Computed values

Task: estimate the r2SCAN meta-GGA result for CdZr4(PO4)6 (space group R-3).
Answer: heat capacity at constant volume (50 K) 105 J/(mol K), heat capacity at constant volume (100 K) 248 J/(mol K), heat capacity at constant volume (200 K) 452 J/(mol K), heat capacity at constant volume (298 K) 574 J/(mol K), heat capacity at constant volume (600 K) 752 J/(mol K) and heat capacity at constant volume (1000 K) 822 J/(mol K)

Task: estimate the r2SCAN meta-GGA result for GaAl3N4 (space group Pm).
Answer: heat capacity at constant volume (50 K) 5.6 J/(mol K), heat capacity at constant volume (100 K) 29.6 J/(mol K), heat capacity at constant volume (200 K) 83.2 J/(mol K), heat capacity at constant volume (298 K) 124.0 J/(mol K), heat capacity at constant volume (600 K) 174.4 J/(mol K) and heat capacity at constant volume (1000 K) 189.6 J/(mol K)

Task: estimate the r2SCAN+U+rVV10 result for V3O7 (space group Pmmn).
Answer: heat capacity at constant volume (50 K) 22 J/(mol K), heat capacity at constant volume (100 K) 67 J/(mol K), heat capacity at constant volume (200 K) 137 J/(mol K), heat capacity at constant volume (298 K) 176 J/(mol K), heat capacity at constant volume (600 K) 223 J/(mol K) and heat capacity at constant volume (1000 K) 239 J/(mol K)

Task: estimate the r2SCAN meta-GGA result for Al2CO (space group P-4m2).
Answer: heat capacity at constant volume (50 K) 2.8 J/(mol K), heat capacity at constant volume (100 K) 16.0 J/(mol K), heat capacity at constant volume (200 K) 46.4 J/(mol K), heat capacity at constant volume (298 K) 65.6 J/(mol K), heat capacity at constant volume (600 K) 88.4 J/(mol K) and heat capacity at constant volume (1000 K) 95.2 J/(mol K)

Q: What does r2SCAN meta-GGA give for Pt3Si (space group Pnma)?
A: The heat capacity at constant volume (50 K) is 41.2 J/(mol K), the heat capacity at constant volume (100 K) is 68.0 J/(mol K), the heat capacity at constant volume (200 K) is 87.2 J/(mol K), the heat capacity at constant volume (298 K) is 93.6 J/(mol K), the heat capacity at constant volume (600 K) is 98.0 J/(mol K) and the heat capacity at constant volume (1000 K) is 99.2 J/(mol K).

Task: estimate the r2SCAN meta-GGA result for Cu2SiS3 (space group Cmc21).
Answer: heat capacity at constant volume (50 K) 33.6 J/(mol K), heat capacity at constant volume (100 K) 72.0 J/(mol K), heat capacity at constant volume (200 K) 114.0 J/(mol K), heat capacity at constant volume (298 K) 130.2 J/(mol K), heat capacity at constant volume (600 K) 144.0 J/(mol K) and heat capacity at constant volume (1000 K) 147.6 J/(mol K)

Task: estimate the r2SCAN meta-GGA result for post-perovskite MgSiO3.
Answer: heat capacity at constant volume (50 K) 3.0 J/(mol K), heat capacity at constant volume (100 K) 17.0 J/(mol K), heat capacity at constant volume (200 K) 53.5 J/(mol K), heat capacity at constant volume (298 K) 80.0 J/(mol K), heat capacity at constant volume (600 K) 110.0 J/(mol K) and heat capacity at constant volume (1000 K) 119.0 J/(mol K)
As measured, MgSiO3 (phase not stated) has a heat capacity of 81.4 J/(mol K) (295.3 K, sample contained 5.6% Mg2SiO4; corrected for free silica).

Q: What does r2SCAN meta-GGA give for Na5SnP3 (space group P21/c)?
A: The heat capacity at constant volume (50 K) is 64.8 J/(mol K), the heat capacity at constant volume (100 K) is 142.2 J/(mol K), the heat capacity at constant volume (200 K) is 196.2 J/(mol K), the heat capacity at constant volume (298 K) is 210.6 J/(mol K), the heat capacity at constant volume (600 K) is 221.4 J/(mol K) and the heat capacity at constant volume (1000 K) is 223.2 J/(mol K).

Task: estimate the r2SCAN meta-GGA result for gamma''-NbNi3 (space group I4/mmm).
Answer: heat capacity at constant volume (50 K) 16.0 J/(mol K), heat capacity at constant volume (100 K) 55.2 J/(mol K), heat capacity at constant volume (200 K) 84.8 J/(mol K), heat capacity at constant volume (298 K) 92.8 J/(mol K), heat capacity at constant volume (600 K) 98.0 J/(mol K) and heat capacity at constant volume (1000 K) 99.2 J/(mol K)

Q: What does r2SCAN meta-GGA give for CuScZrSe4 (space group Imma)?
A: The heat capacity at constant volume (50 K) is 56.7 J/(mol K), the heat capacity at constant volume (100 K) is 118.3 J/(mol K), the heat capacity at constant volume (200 K) is 156.8 J/(mol K), the heat capacity at constant volume (298 K) is 165.9 J/(mol K), the heat capacity at constant volume (600 K) is 172.2 J/(mol K) and the heat capacity at constant volume (1000 K) is 173.6 J/(mol K).

Task: estimate the r2SCAN meta-GGA result for Ba3CaRu2O9 (space group P-3m1).
Answer: heat capacity at constant volume (50 K) 63 J/(mol K), heat capacity at constant volume (100 K) 148 J/(mol K), heat capacity at constant volume (200 K) 253 J/(mol K), heat capacity at constant volume (298 K) 304 J/(mol K), heat capacity at constant volume (600 K) 352 J/(mol K) and heat capacity at constant volume (1000 K) 366 J/(mol K)

Q: What does r2SCAN meta-GGA give for Mn2VSe4 (space group C2/m)?
A: The heat capacity at constant volume (50 K) is 56.7 J/(mol K), the heat capacity at constant volume (100 K) is 120.4 J/(mol K), the heat capacity at constant volume (200 K) is 157.5 J/(mol K), the heat capacity at constant volume (298 K) is 166.6 J/(mol K), the heat capacity at constant volume (600 K) is 172.9 J/(mol K) and the heat capacity at constant volume (1000 K) is 173.6 J/(mol K).

Task: estimate the r2SCAN meta-GGA result for CsK2PdF5 (space group P4/mbm).
Answer: heat capacity at constant volume (50 K) 74.7 J/(mol K), heat capacity at constant volume (100 K) 137.7 J/(mol K), heat capacity at constant volume (200 K) 185.4 J/(mol K), heat capacity at constant volume (298 K) 203.4 J/(mol K), heat capacity at constant volume (600 K) 218.7 J/(mol K) and heat capacity at constant volume (1000 K) 222.3 J/(mol K)

Task: estimate the r2SCAN+U result for Co2TeO6 (space group P42/mnm).
Answer: heat capacity at constant volume (50 K) 9.0 J/(mol K), heat capacity at constant volume (100 K) 43.2 J/(mol K), heat capacity at constant volume (200 K) 108.9 J/(mol K), heat capacity at constant volume (298 K) 150.3 J/(mol K), heat capacity at constant volume (600 K) 199.8 J/(mol K) and heat capacity at constant volume (1000 K) 215.1 J/(mol K)

Q: What does r2SCAN meta-GGA give for SrAl2Sb2O7 (space group R32)?
A: The heat capacity at constant volume (50 K) is 52 J/(mol K), the heat capacity at constant volume (100 K) is 106 J/(mol K), the heat capacity at constant volume (200 K) is 176 J/(mol K), the heat capacity at constant volume (298 K) is 220 J/(mol K), the heat capacity at constant volume (600 K) is 272 J/(mol K) and the heat capacity at constant volume (1000 K) is 289 J/(mol K).

Q: What does r2SCAN+U+rVV10 give for Mn3PdO8 (space group R-3m)?
A: The heat capacity at constant volume (50 K) is 17 J/(mol K), the heat capacity at constant volume (100 K) is 53 J/(mol K), the heat capacity at constant volume (200 K) is 144 J/(mol K), the heat capacity at constant volume (298 K) is 205 J/(mol K), the heat capacity at constant volume (600 K) is 270 J/(mol K) and the heat capacity at constant volume (1000 K) is 288 J/(mol K).

Q: What does r2SCAN+U give for AlWO4 (space group C2/m)?
A: The heat capacity at constant volume (50 K) is 7.8 J/(mol K), the heat capacity at constant volume (100 K) is 28.2 J/(mol K), the heat capacity at constant volume (200 K) is 73.8 J/(mol K), the heat capacity at constant volume (298 K) is 102.0 J/(mol K), the heat capacity at constant volume (600 K) is 134.4 J/(mol K) and the heat capacity at constant volume (1000 K) is 144.0 J/(mol K).

Q: What does r2SCAN meta-GGA give for La3CuO6 (space group P2/m)?
A: The heat capacity at constant volume (50 K) is 38 J/(mol K), the heat capacity at constant volume (100 K) is 97 J/(mol K), the heat capacity at constant volume (200 K) is 172 J/(mol K), the heat capacity at constant volume (298 K) is 206 J/(mol K), the heat capacity at constant volume (600 K) is 237 J/(mol K) and the heat capacity at constant volume (1000 K) is 245 J/(mol K).

Task: estimate the r2SCAN meta-GGA result for Gd2HfO5 (space group Cmcm).
Answer: heat capacity at constant volume (50 K) 31.2 J/(mol K), heat capacity at constant volume (100 K) 75.2 J/(mol K), heat capacity at constant volume (200 K) 132.8 J/(mol K), heat capacity at constant volume (298 K) 160.8 J/(mol K), heat capacity at constant volume (600 K) 188.0 J/(mol K) and heat capacity at constant volume (1000 K) 195.2 J/(mol K)

Task: estimate the r2SCAN+rVV10 result for Ba2BiMnS5 (space group Cmc21).
Answer: heat capacity at constant volume (50 K) 81.0 J/(mol K), heat capacity at constant volume (100 K) 149.4 J/(mol K), heat capacity at constant volume (200 K) 198.0 J/(mol K), heat capacity at constant volume (298 K) 211.5 J/(mol K), heat capacity at constant volume (600 K) 221.4 J/(mol K) and heat capacity at constant volume (1000 K) 223.2 J/(mol K)

Q: What does r2SCAN meta-GGA give for K2Zn2Be2Si3O11 (space group Imma)?
A: The heat capacity at constant volume (50 K) is 60 J/(mol K), the heat capacity at constant volume (100 K) is 142 J/(mol K), the heat capacity at constant volume (200 K) is 258 J/(mol K), the heat capacity at constant volume (298 K) is 334 J/(mol K), the heat capacity at constant volume (600 K) is 436 J/(mol K) and the heat capacity at constant volume (1000 K) is 474 J/(mol K).

Task: estimate the r2SCAN meta-GGA result for monoclinic Ba2TiO4.
Answer: heat capacity at constant volume (50 K) 42.7 J/(mol K), heat capacity at constant volume (100 K) 84.7 J/(mol K), heat capacity at constant volume (200 K) 124.6 J/(mol K), heat capacity at constant volume (298 K) 143.5 J/(mol K), heat capacity at constant volume (600 K) 164.5 J/(mol K) and heat capacity at constant volume (1000 K) 170.8 J/(mol K)
In experiments on Ba2TiO4 (P21/c), the heat capacity is 36.48 cal/(mol K) (298 K).

Task: estimate the r2SCAN meta-GGA result for D03 Fe3Si.
Answer: heat capacity at constant volume (50 K) 12.8 J/(mol K), heat capacity at constant volume (100 K) 44.0 J/(mol K), heat capacity at constant volume (200 K) 78.0 J/(mol K), heat capacity at constant volume (298 K) 88.8 J/(mol K), heat capacity at constant volume (600 K) 96.8 J/(mol K) and heat capacity at constant volume (1000 K) 98.8 J/(mol K)
In the lab, Fe3Si (Fm-3m) shows a heat capacity of 23.5 cal/(mol K) (298 K).

Q: What does r2SCAN meta-GGA give for Sr6TiO8 (space group Fm-3m)?
A: The heat capacity at constant volume (50 K) is 60 J/(mol K), the heat capacity at constant volume (100 K) is 158 J/(mol K), the heat capacity at constant volume (200 K) is 274 J/(mol K), the heat capacity at constant volume (298 K) is 321 J/(mol K), the heat capacity at constant volume (600 K) is 360 J/(mol K) and the heat capacity at constant volume (1000 K) is 369 J/(mol K).